First-principles data

HfSe2S in P21/m; r²SCAN+rVV10; smallest principal value of the conduction-band effective mass tensor 0.11 m_e; m*e along the heaviest axis 5.53 m_e; conduction-band density of states effective mass 1.48 m_e; vertical energy gap from the conduction band edge to the next band up 0.27 eV; smallest splitting between the lowest and next conduction bands near the conduction band minimum 0.14 eV; energy of the lowest opposite-spin conduction state above the conduction band minimum 0.00 eV